First-principles data

As measured, BTi (Pnma) has a Sommerfeld coefficient of 2.96 mJ/(mol K²). PBEsol+DMFT predicts that BTi in I41/amd, tetragonal has an electronic heat capacity coefficient of 2.522 mJ/(mol K²). r2SCAN predicts that Ni2Pd4Pt3 in C2/m, monoclinic has an E_hull of 33 meV atom⁻¹, an atomization energy per atom of 4.80 eV per atom, a density of states at the Fermi energy of 0.89 per eV per atom, a band value of the electronic specific heat coefficient of 18.81 mJ/(mol K²), a calculated density of 14.55 g/cm3 and an energy of formation including the spin-orbit interaction of -0.049 eV per atom. r2SCAN predicts that Ho5Ir4Si10 in P4/mbm (remark: 4f levels left out) has an E_hull of 20 meV atom⁻¹, a density of states at the Fermi energy of 0.35 per eV per atom, a band value of the electronic specific heat coefficient of 15.6 mJ/(mol K²), a calculated density of 9.30 g/cm3 and an energy of formation including the spin-orbit interaction of -0.950 eV per atom. PBEsol+DMFT gives Hf2NbTe2 in I4/mmm, tetragonal an electronic heat capacity coefficient of 5.845 mJ/(mol K²).